Compound; Space group; Functional; Remark; Result
PrOs₂Si₂; I4/mmm, tetragonal; DFT-r2SCAN; 4f moments left out; total magnetic moment 0.00 μB per formula unit
Y3Rh2Cu; P-3m1; DFT-r2SCAN; -; total magnetic moment per formula unit 0.00 μB
TlYZr₂S₆; P6₃/mcm, hexagonal; r2SCAN+rVV10; -; magnetic moment per formula unit 0.00 μB
CuZnO₂; P6̄m2, hexagonal; DFT (LDA); doubtful; total spin moment per formula unit 0.00 μB